crystal; space group; system; method; result
Hf2RuCu; Fm-3m, #225; [110] axis strained by +1.6%, remaining dimensions unchanged; r2SCAN+SOC; "density of states within about 0.2 eV of the Fermi energy 0.668 states/eV per atom; Fermi velocity averaged over the Fermi surface 3.583 10⁵ m/s; E_strain 3.383 meV atom⁻¹; uniaxial tensile stress (negative in compression) 3.885 GPa"
Ba31CaTi7SiN32; P1, #1; -; r2SCANh; V/N 20.9 Å^3/atom